Simulation summary

Compound & Symmetry & Theory & Result \\
\hline
NaPuW2O8 & I-4, No. 82 & r2SCAN+U & EFG tensor eigenvalue V_zz for Na -0.31 ×10²¹ V/m²; η_Q(Na) 0.05; unsigned quadrupole coupling constant (QCC) of Na 0.783 MHz; position of the highest-frequency peak in the sodium NQR spectrum 0.392 MHz \\
Sc3ZnAl3Si2 & P-62m, No. 189 & r2SCAN & EFG tensor eigenvalue V_zz for Si -2.13 ×10²¹ V/m²; η_Q(Si) 0.00 \\
NiTeS & P3m1, No. 156 & r2SCAN+rVV10 & EFG tensor eigenvalue V_zz for Ni 1.76 ×10²¹ V/m²; η_Q(Ni) 0.00; unsigned quadrupole coupling constant (QCC) of Ni 6.91 MHz; position of the highest-frequency peak in the nickel NQR spectrum 3.45 MHz; EFG tensor eigenvalue V_zz for Te 3.27 ×10²¹ V/m²; η_Q(Te) 0.00 \\
Ca2ScSbO6 & C2/m, No. 12 & r2SCAN & EFG tensor eigenvalue V_zz for Ca -2.74 ×10²¹ V/m²; η_Q(Ca) 0.47; unsigned quadrupole coupling constant (QCC) of Ca 2.70 MHz; position of the highest-frequency peak in the calcium NQR spectrum 0.565 MHz; EFG tensor eigenvalue V_zz for Sc -0.97 ×10²¹ V/m²; η_Q(Sc) 0.47 \\
Mo3Cr3C & Fd-3m & r2SCAN & EFG tensor eigenvalue V_zz for Mo 4.68 ×10²¹ V/m²; η_Q(Mo) 0.56; unsigned quadrupole coupling constant (QCC) of Mo 2.49 MHz; position of the highest-frequency peak in the molybdenum NQR spectrum 0.708 MHz; EFG tensor eigenvalue V_zz for C 0.04 ×10²¹ V/m² \\
ScNi6Al6 & Immm, No. 71 & r2SCAN & EFG tensor eigenvalue V_zz for Sc -1.20 ×10²¹ V/m²; η_Q(Sc) 0.26; unsigned quadrupole coupling constant (QCC) of Sc 6.40 MHz; position of the highest-frequency peak in the scandium NQR spectrum 1.36 MHz \\
CuV5O12 & C2 & r2SCAN+U & EFG tensor eigenvalue V_zz for Cu 2.38 ×10²¹ V/m²; η_Q(Cu) 0.70; unsigned quadrupole coupling constant (QCC) of Cu 12.7 MHz; position of the highest-frequency peak in the copper NQR spectrum 6.82 MHz \\
Y2HfRh2 & P4/mbm, No. 127 & r2SCAN & EFG tensor eigenvalue V_zz for Y -6.34 ×10²¹ V/m²; η_Q(Y) 0.07; EFG tensor eigenvalue V_zz for Hf 24.6 ×10²¹ V/m²; η_Q(Hf) 0.00; unsigned quadrupole coupling constant (QCC) of Hf 2005 MHz; position of the highest-frequency peak in the hafnium NQR spectrum 430 MHz \\
Ba3PtIn & C2/m, No. 12 & r2SCAN & EFG tensor eigenvalue V_zz for In -7.40 ×10²¹ V/m²; η_Q(In) 0.52; unsigned quadrupole coupling constant (QCC) of In 138 MHz; position of the highest-frequency peak in the indium NQR spectrum 22.5 MHz \\
Rb3AcU2Te6 & C2/m & r2SCAN+rVV10 & EFG tensor eigenvalue V_zz for Ac 6.36 ×10²¹ V/m²; η_Q(Ac) 0.04 \\
Ga2TeS4 & I4/m, No. 87 & r2SCAN+rVV10 & EFG tensor eigenvalue V_zz for S -6.15 ×10²¹ V/m²; η_Q(S) 0.09; unsigned quadrupole coupling constant (QCC) of S 10.3 MHz; position of the highest-frequency peak in the sulfur NQR spectrum 5.17 MHz \\
C14H12Cl2N2O & P-1, No. 2 & r2SCAN+rVV10 & EFG tensor eigenvalue V_zz for O -15.8 ×10²¹ V/m²; η_Q(O) 0.05; unsigned quadrupole coupling constant (QCC) of O 9.77 MHz; position of the highest-frequency peak in the oxygen NQR spectrum 2.93 MHz \\
CaYRh2 & P4/mmm, No. 123 & r2SCAN & EFG tensor eigenvalue V_zz for Rh -2.70 ×10²¹ V/m²; η_Q(Rh) 0.84 \\
KTlCeBr6 & P4_2nm, No. 102 & r2SCAN+rVV10 & EFG tensor eigenvalue V_zz for K 0.30 ×10²¹ V/m²; η_Q(K) 0.20; unsigned quadrupole coupling constant (QCC) of K 0.434 MHz; position of the highest-frequency peak in the potassium NQR spectrum 0.218 MHz; EFG tensor eigenvalue V_zz for Tl 2.43 ×10²¹ V/m²; η_Q(Tl) 0.18 \\
Ra2MgBi2 & Ibam & r2SCAN+rVV10 & EFG tensor eigenvalue V_zz for Bi -11.1 ×10²¹ V/m²; η_Q(Bi) 0.90; unsigned quadrupole coupling constant (QCC) of Bi 113 MHz; position of the highest-frequency peak in the bismuth NQR spectrum 17.6 MHz \\
Sr2Pd5Si3 & Ibam, No. 72 & r2SCAN & EFG tensor eigenvalue V_zz for Sr 1.32 ×10²¹ V/m²; η_Q(Sr) 0.95; unsigned quadrupole coupling constant (QCC) of Sr 9.73 MHz; position of the highest-frequency peak in the strontium NQR spectrum 1.50 MHz \\
C4H6ClNO6S2 & P2_12_12_1, No. 19 & r2SCAN+rVV10 & EFG tensor eigenvalue V_zz for N -9.70 ×10²¹ V/m²; η_Q(N) 0.09; unsigned quadrupole coupling constant (QCC) of N 4.79 MHz; position of the highest-frequency peak in the nitrogen NQR spectrum 3.71 MHz; EFG tensor eigenvalue V_zz for Cl 31.3 ×10²¹ V/m²; η_Q(Cl) 0.34 \\
Y3Mg3AuZn2 & P-62m, No. 189 & r2SCAN & EFG tensor eigenvalue V_zz for Zn 1.01 ×10²¹ V/m²; η_Q(Zn) 0.00; unsigned quadrupole coupling constant (QCC) of Zn 2.97 MHz; position of the highest-frequency peak in the zinc NQR spectrum 0.890 MHz \\
ZrCuP & I4/mmm, No. 139 & r2SCAN & EFG tensor eigenvalue V_zz for Zr -1.45 ×10²¹ V/m²; η_Q(Zr) 0.00; unsigned quadrupole coupling constant (QCC) of Zr 6.17 MHz; position of the highest-frequency peak in the zirconium NQR spectrum 1.85 MHz; EFG tensor eigenvalue V_zz for Cu -3.04 ×10²¹ V/m²; η_Q(Cu) 0.27 \\
Ca2InSbP & P2_1/m, No. 11 & r2SCAN+rVV10 & EFG tensor eigenvalue V_zz for In -5.97 ×10²¹ V/m²; η_Q(In) 0.31; unsigned quadrupole coupling constant (QCC) of In 111 MHz; position of the highest-frequency peak in the indium NQR spectrum 18.4 MHz; EFG tensor eigenvalue V_zz for Sb -29.8 ×10²¹ V/m²; η_Q(Sb) 0.54 \\
Mg2CrO2(BO3) & Pbam, No. 55 & r2SCAN+U & EFG tensor eigenvalue V_zz for Cr 4.03 ×10²¹ V/m²; η_Q(Cr) 0.38; unsigned quadrupole coupling constant (QCC) of Cr 14.6 MHz; position of the highest-frequency peak in the chromium NQR spectrum 7.48 MHz; EFG tensor eigenvalue V_zz for B 2.72 ×10²¹ V/m²; η_Q(B) 0.12 \\
Mg2InN & R-3m, No. 166 & r2SCAN & EFG tensor eigenvalue V_zz for Mg 1.31 ×10²¹ V/m²; η_Q(Mg) 0.00; unsigned quadrupole coupling constant (QCC) of Mg 6.33 MHz; position of the highest-frequency peak in the magnesium NQR spectrum 1.90 MHz; EFG tensor eigenvalue V_zz for In -8.23 ×10²¹ V/m²; η_Q(In) 0.00 \\
LiTlAg2Br6 & R3, No. 146 & r2SCAN+rVV10 & EFG tensor eigenvalue V_zz for Li 0.009 ×10²¹ V/m²; η_Q(Li) 0.00; unsigned quadrupole coupling constant (QCC) of Li 0.0091 MHz; position of the highest-frequency peak in the lithium NQR spectrum 0.0045 MHz; EFG tensor eigenvalue V_zz for Tl 0.75 ×10²¹ V/m²; η_Q(Tl) 0.00 \\
ScTi2TaN4 & P2/m & r2SCAN & EFG tensor eigenvalue V_zz for Sc -0.28 ×10²¹ V/m²; η_Q(Sc) 0.44; unsigned quadrupole coupling constant (QCC) of Sc 1.48 MHz; position of the highest-frequency peak in the scandium NQR spectrum 0.311 MHz; EFG tensor eigenvalue V_zz for Ta -4.58 ×10²¹ V/m²; η_Q(Ta) 0.44 \\